Simulation summary

cubic SrO(100)/monoclinic As₂Te₃(201) heterojunction
functional: r2SCAN+rVV10 with HSE06 band edges
valence band offset of the film with respect to the substrate: -0.520 eV
conduction band offset of the film with respect to the substrate: 3.59 eV

PdAlCrO₆ in P4₂nm
functional: r²SCAN
oxygen 2p occupation number per atom: 4.9
band center ε_2p − E_VBM of occupied O states: -3.42 eV

AgNiSbS3 in P212121, Ni on Sb's site
functional: r2SCAN with HSE06 band edges
zero-phonon line (ZPL) for hole capture at q = -1: 0.95 eV
E_rel (h⁺ capture at q = -1): 0.14 eV
mean energy of the phonons coupled to hole capture by a centre of charge -1: 16 meV
Huang–Rhys factor S (lower bound, hole capture, q = -1): 8.8
classical barrier for nonradiative hole capture in charge state -1: 1.12 eV
peak emission energy Eem for hole capture at charge -1 (if radiative): 0.81 eV

MgZn₂O₃ in P3̄m1, (112̄0) surface plane, film 4.5 angstroms in thickness
functional: HSE06
surface energy σ: 2.00 J/m^2

BaTa2As2 in I4/mmm
functional: r²SCAN
barium 5p occupation number per atom: 6.0
centroid of the occupied Ba 5p PDOS (EF = 0): -13.95 eV
tantalum 5d occupation number per atom: 4.1
centroid of the occupied Ta 5d PDOS (EF = 0): -2.21 eV
arsenic 4s occupation number per atom: 1.6
centroid of the occupied As 4s PDOS (EF = 0): -11.33 eV

Ta₄WMo₃ in Pmmm
functional: r²SCAN
intensity reflection coefficient at 450 nm: 49 %
intensity reflection coefficient at 550 nm: 49 %
intensity reflection coefficient at 633 nm: 54 %
intensity reflection coefficient at 650 nm: 55 %

Zr2ZnAs in P21/m
functional: r²SCAN
stiffness coefficient c11: 250 GPa
stiffness coefficient c12: 75.8 GPa
stiffness coefficient c13: 74.0 GPa
stiffness coefficient c22: 224 GPa
stiffness coefficient c23: 98.9 GPa
stiffness coefficient c33: 198 GPa

ZnMnAlS₄ in Imma, 600 K
functional: r²SCAN
frequency below which phonons contribute 50% of κL: 61 cm⁻¹
frequency below which phonons contribute 90% of κL: 159 cm⁻¹

Sc₂InSe₄ in Cmcm, (100) surface plane, outermost layer Sc₂InSe₄, subsurface Sc₂InSe₄
functional: r²SCAN
displacement of surface indium atoms away from the middle of the slab: 0.30 angstrom
displacement of surface scandium atoms away from the middle of the slab: -0.31 angstrom

Sb₂STe₂, neutral Vac_S (3-fold site) in a sheet, 40-atom cell, chemical potentials of the pure elements
functional: GGA-PBEsol
E_f: 1.22 eV

Y₆Ag₅Zn in Cmmm
functional: r²SCAN
distance between the nearest yttrium and silver atoms: 3.09 angstrom
distance between the nearest yttrium and zinc atoms: 3.12 angstrom

defect chalcopyrite CdAl₂S₄
functional: r²SCAN
isochoric specific heat capacity (298 K): 0.509 kJ/(kg K)

CaHfPt₂ in P4/mmm, at the lattice parameters of CaHfNi₂
functional: GGA-PBEsol
electrical resistivity at 300 K: 12.4 micro-ohm cm

ScPS₄ in P1̄
functional: r2SCAN+rVV10 and r2SCAN
strongest infrared line wavenumber: 599 cm⁻¹
highest infrared intensity among the vibrational modes: 464 km/mol
total integrated IR intensity: 2347 km/mol
frequency of the highest polar LO mode: 628 cm⁻¹

Ba4SeS3 in Cmmm, La on Ba's site, site 4g at 0.24 0 0
functional: HSE06
remark: further charges may be stable
(+/0) CTL above the VBM: 2.96 eV
(+/0) CTL below the CBM: 0.04 eV

VNi₅Zn₂ in I4/mmm
functional: r²SCAN
calculated energy gap: 0.00 eV